DFT results

formula, space group, theory, result
cubic perovskite EuTiO3, -, BLYP, cell volume 62.35 Å³; number of formula units Z 1
Ba8Ge7O20(CO4), P1, DFT-HSE06, conventional cell volume (Z = 1) 670.0 Å³
In2Al3As3P2, R3m, AM05, unit cell volume (hexagonal axes) 728.9 Å³; number of formula units Z 3; volume per atom 24.30 Å³
RbMg4P2Bi, P4/mmm, PET-OMat-S (machine-learned potential), volume of the unit cell 224.2 Å³; number of atoms in the cell 8
24H-CdI2, P3m1, r2SCAN+D3(BJ), unit cell volume 1301 Å³; number of atoms in the cell 36
K4BaNb5O15, P4/mmm, DFT-r2SCAN, unit cell volume (Z = 1) 325.8 Å³
Sr2Mg3Bi4, Cmce, r2SCAN+rVV10, unit cell volume (Z = 4) 1058 Å³
La5Mg2Al, I4/mmm, DFT-r2SCAN, volume of the conventional unit cell 505.8 Å³; number of atoms in the cell 16
Ti2IrGa, F-43m, DFT-r2SCAN, cell volume (Z = 4) 239.4 Å³; volume per atom 14.96 Å³
AgNiPCl, R3m, DFT-PBEsol, unit-cell volume (hexagonal axes) 195.9 Å³; number of atoms in the cell 12
La2STeH2, P-3m1, DFT-PBEsol, unit cell volume (Z = 1) 117.2 Å³
guanajuatite (Bi2Se3), -, PET-OMat-S (machine-learned potential), cell volume V 606.0 Å³; number of formula units Z 4
Li5Mg7, C2/m, DFT-r2SCAN, unit cell volume (24 atoms) 501.4 Å³
BiInS3, Pnma, r2SCAN+rVV10, volume of the conventional unit cell 477.6 Å³; number of atoms in the cell 20
NaLi4InO4, C2/m, r2SCAN+rVV10, volume of the conventional unit cell 190.4 Å³; number of formula units Z 2; volume per atom 9.520 Å³
Co7As, P-6m2, DFT-r2SCAN, unit cell volume (8 atoms) 88.64 Å³
Al2Te3, R3, PBEsol+D3(BJ), "cell volume (hexagonal axes, 30 atoms) 876.9 Å³"
Na3PO4, P21/m, DFT-r2SCAN, volume of the conventional unit cell 422.7 Å³; number of formula units Z 4; volume per atom 13.21 Å³
OsTc3N2, P-6m2, DFT-r2SCAN, volume of the conventional unit cell (Z = 1) 66.90 Å³
CsRbZrCl6, F-43m, SevenNet-l3i5 (machine-learned potential), unit cell volume 1201 Å³; number of formula units Z 4
Bi2Te3O10, C2/c, DFT-r2SCAN, cell volume 977.0 Å³; number of atoms in the cell 60; volume per atom 16.28 Å³
Hf7SiO16, P1, r2SCAN+rVV10, unit-cell volume 532.3 Å³; number of atoms in the cell 48
Ba2Mg6Ge3, P-62m, DFT-PBEsol, unit cell volume (11 atoms) 281.9 Å³
LiH2C5O4, P-1, DFT-r2SCAN, unit-cell volume 251.8 Å³; number of atoms in the cell 24
KCoS2, P4/nmm, DFT-PBE, cell volume (Z = 2) 179.7 Å³
ZrTi2GeO8, Cmmm, rigid-ion Morse (force field), unit cell volume 258.3 Å³; number of atoms in the cell 24
AlTaO4, P2/c, DFT-r2SCAN, unit cell volume (12 atoms) 120.7 Å³
AgCu6Ga, Amm2, PET-MAD-S 1.6 (machine-learned potential), cell volume V (16 atoms) 201.7 Å³; volume per atom 12.61 Å³
Ti3Be, Immm, DFT-PBE, unit cell volume (8 atoms) 120.8 Å³; volume per atom 15.10 Å³
Hg4ZnSeTe4, Cm, DFT-r2SCAN, cell volume V 653.8 Å³; number of formula units Z 2
TiSn3O8, Immm, HSE06+D3, unit-cell volume 273.4 Å³; number of formula units Z 2
W2Pt4Cu, I4/mmm, DFT-r2SCAN, volume of the unit cell (14 atoms) 206.9 Å³; volume per atom 14.78 Å³